Calculated properties

DFT (LDA) gives In2SrBaO6 (Fm-3m) a computed energy band gap of 0.0 eV.